DFT results

| formula | symmetry | functional | result |
|---|---|---|---|
| triclinic C12H10ClIN2 | #2 | r²SCAN+rVV10 | shortest C–H distance 1.08 angstrom; shortest C–N distance 1.29 angstrom; smallest carbon–carbon separation d_min 1.38 angstrom; shortest C–Cl distance 1.73 angstrom; shortest H–I distance 2.90 angstrom |
| trigonal BaPdWO6 | #149 | r2SCAN | shortest W–O distance 1.92 angstrom; shortest Pd–O distance 2.00 angstrom; shortest Ba–O distance 2.69 angstrom |
| MgRhPdAl | F-43m | r2SCAN | shortest Mg–Pd distance 2.64 angstrom; shortest Mg–Rh distance 2.64 angstrom; shortest Rh–Al distance 2.64 angstrom |
| tetragonal Y2Rh5ZnGe2 | #127 | r2SCAN | shortest Rh–Ge distance 2.46 angstrom; shortest Rh–Zn distance 2.73 angstrom; shortest Y–Ge distance 2.75 angstrom |
| C8H3F2NO | P212121 | r²SCAN+rVV10 | shortest C–H distance 1.08 angstrom; shortest C–N distance 1.16 angstrom; shortest C–O distance 1.22 angstrom; shortest C–F distance 1.33 angstrom; smallest carbon–carbon separation d_min 1.38 angstrom |
| rhombohedral ZrTi2Ni9 | #160 | r2SCAN | smallest nickel–nickel separation d_min 2.44 angstrom; shortest Ti–Ni distance 2.54 angstrom; shortest Zr–Ni distance 2.56 angstrom |
| monoclinic K2B12F12·2H2O | #14 | r2SCAN | shortest H–O distance 0.97 angstrom; shortest B–F distance 1.38 angstrom; shortest K–F distance 2.62 angstrom |
| SmNi4Sn2 | I4/mcm | r2SCAN | smallest nickel–nickel separation d_min 2.48 angstrom; shortest Ni–Sn distance 2.53 angstrom; shortest Sm–Ni distance 3.02 angstrom |
| orthorhombic HfCuB | #63 | r2SCAN | smallest boron–boron separation d_min 1.80 angstrom; shortest Cu–B distance 2.41 angstrom; shortest Hf–B distance 2.47 angstrom |
| monoclinic Ag3Cr3TiS8 | #8 | r2SCAN | shortest Ti–S distance 2.33 angstrom; shortest Cr–S distance 2.38 angstrom; shortest Ag–S distance 2.41 angstrom |
| TlPdIO6 | P312 | r2SCAN | shortest I–O distance 1.90 angstrom; shortest Pd–O distance 2.00 angstrom; shortest Tl–O distance 2.81 angstrom |
| monoclinic BaZn2F7 | #14 | r2SCAN | shortest Zn–F distance 1.89 angstrom; shortest Ba–F distance 2.61 angstrom |
| monoclinic K2AgCdBr6 | #14 | r²SCAN+rVV10 | shortest Ag–Br distance 2.61 angstrom; shortest Cd–Br distance 2.62 angstrom; shortest K–Br distance 3.24 angstrom |
| tetragonal Zr5Rh4Cu | #123 | r2SCAN | shortest Zr–Rh distance 2.82 angstrom; shortest Zr–Cu distance 2.83 angstrom |
| trigonal SrAgMnCl6 | #163 | r²SCAN+U+rVV10 | shortest Mn–Cl distance 2.46 angstrom; shortest Ag–Cl distance 2.66 angstrom; shortest Sr–Cl distance 2.88 angstrom |
| LiNiSnO4 | Imma | r²SCAN+U | shortest Li–O distance 1.89 angstrom; shortest Ni–O distance 1.92 angstrom; shortest Sn–O distance 2.05 angstrom |
| rhombohedral CuInF6 | #148 | r2SCAN | shortest Cu–F distance 1.88 angstrom; shortest In–F distance 2.08 angstrom |
| monoclinic KNaZrS3 | #15 | r²SCAN+rVV10 | shortest Zr–S distance 2.37 angstrom; shortest Na–S distance 2.68 angstrom; shortest K–S distance 3.39 angstrom |
| monoclinic Y2(CN2)3 | #12 | r2SCAN | shortest C–N distance 1.21 angstrom; shortest Y–N distance 2.34 angstrom |
| cubic Cs2LiEuCl6 | #225 | r²SCAN+rVV10 | shortest Li–Cl distance 2.56 angstrom; shortest Eu–Cl distance 2.67 angstrom; shortest Cs–Cl distance 3.70 angstrom |
| cubic CaMo2O4 | #227 | r²SCAN+U | shortest Mo–O distance 2.15 angstrom; shortest Ca–O distance 2.23 angstrom |
| tetragonal Y2ScAgN | #123 | r2SCAN | shortest Sc–N distance 2.14 angstrom; shortest Y–N distance 2.44 angstrom; shortest Y–Ag distance 3.25 angstrom |
| orthorhombic ScCoC2 | #38 | r2SCAN | smallest carbon–carbon separation d_min 1.37 angstrom; shortest Co–C distance 1.87 angstrom; shortest Sc–C distance 2.50 angstrom |
| tetragonal Fe2Zn3 | #139 | r2SCAN | smallest iron–iron separation d_min 2.57 angstrom; smallest zinc–zinc separation d_min 2.57 angstrom |